FeTeSe [#10] | PBEsol | volume of the conventional unit cell: 109.9 Å³ | number of atoms in the cell: 6 | volume per atom: 18.32 Å³
Ni-Hg-Pb compound NiHgPb4 [#97] | SevenNet-0 (machine-learned potential) | volume of the conventional unit cell (Z = 2): 313.1 Å³
Pb2Ac2O7 [Fd-3m] | r2SCAN | volume of the conventional unit cell: 1412 Å³ | number of atoms in the cell: 88
Li3CdZn2In3As3P3 [#25] | r2SCAN | volume of the conventional unit cell: 318.6 Å³ | number of formula units Z: 1
BaAg2GaSe4 [I-42m] | r2SCAN+SOC | volume of the conventional unit cell (16 atoms): 417.2 Å³ | volume per atom: 26.08 Å³
palladium nickel silicide PdNiSi [#216] | PBE | volume of the conventional unit cell: 176.1 Å³ | number of atoms in the cell: 12
titanium tin bismuth nitride Ti4SnBiN2 [#187] | r2SCAN | volume of the conventional unit cell (Z = 1): 119.9 Å³
Ta-Au-Al compound Ta2AuAl [#123] | PBEsol | volume of the conventional unit cell: 66.14 Å³ | number of atoms in the cell: 4
TaW6Ti [P4/mmm] | vdW-DF3-opt1 | volume of the conventional unit cell: 127.3 Å³ | number of atoms in the cell: 8
Ca-Cu-Ni-In compound Ca2CuNiIn4 [#38] | PBEsol | volume of the conventional unit cell (16 atoms): 337.7 Å³
Ti-Au-Ga compound Ti3Au2Ga [#123] | r2SCAN | volume of the conventional unit cell: 98.94 Å³ | number of formula units Z: 1
Bi2Sb2SeTe5 [#44] | PBEsol | volume of the conventional unit cell: 612.6 Å³ | number of formula units Z: 2
molybdenum titanium nitride MoTi3N4 [#47] | r2SCAN | volume of the conventional unit cell: 76.92 Å³ | number of formula units Z: 1
Au [#225] | PBEsol | volume of the conventional unit cell: 68.01 Å³ | number of atoms in the cell: 4
Be4Ga2Ge3SiN10 [#4] | r2SCANh | volume of the conventional unit cell (40 atoms): 375.6 Å³
InGaPSb [#160] | PBEsol | volume of the conventional unit cell (hexagonal axes, 12 atoms): 322.9 Å³ | volume per atom: 26.91 Å³
indium gallium aluminum nitride In2GaAl2N5 [#119] | SevenNet-l3i5 (machine-learned potential) | volume of the conventional unit cell: 257.3 Å³ | number of atoms in the cell: 20
Sr2(O2)Cl2 [C2/m] | r2SCAN+rVV10 | volume of the conventional unit cell (Z = 2): 258.8 Å³
titanium tantalum carbide Ti2TaC2 [#12] | r2SCAN | volume of the conventional unit cell: 245.0 Å³ | number of atoms in the cell: 20
ZnFeO2 [C2/m] | r2SCAN+U | volume of the conventional unit cell: 79.92 Å³ | number of formula units Z: 2 | volume per atom: 9.990 Å³
sodium protactinium oxide NaPa3O8 [#6] | r2SCAN+rVV10 | volume of the conventional unit cell: 148.0 Å³ | number of atoms in the cell: 12
silver selenide Ag2Se [#62] | r2SCAN+rVV10 | volume of the conventional unit cell (12 atoms): 239.2 Å³
Mg-In-Ga compound MgIn4Ga4 [#139] | PBEsol | volume of the conventional unit cell (Z = 2): 388.5 Å³ | volume per atom: 21.58 Å³
SbAsTe2Se [#8] | r2SCAN+D3(BJ) | volume of the conventional unit cell: 595.3 Å³ | number of atoms in the cell: 20
InGa2N2As [#44] | r2SCAN+rVV10 | volume of the conventional unit cell: 189.8 Å³ | number of formula units Z: 2 | volume per atom: 15.82 Å³
barium cadmium antimonide BaCd2Sb2 [#164] | MACE-MPA-0 (machine-learned potential) | volume of the conventional unit cell: 166.1 Å³ | number of atoms in the cell: 5
NbTeF2 [#123] | PBEsol | volume of the conventional unit cell: 87.91 Å³ | number of formula units Z: 1
magnesium hafnium tin boride Mg2Hf5Sn3B6 [#160] | r2SCAN | volume of the conventional unit cell (hexagonal axes, Z = 3): 750.2 Å³
tantalum phosphide Ta3P5 [#63] | TM | volume of the conventional unit cell (32 atoms): 566.3 Å³
Mg-Rh-Sn compound MgRh2Sn [#225] | r2SCAN | volume of the conventional unit cell: 248.2 Å³ | number of atoms in the cell: 16
AlB2PAs2 [#44] | HSE12s | volume of the conventional unit cell (12 atoms): 187.4 Å³
C3H9AlCl3P [#11] | r2SCAN+rVV10 | volume of the conventional unit cell (Z = 2): 445.1 Å³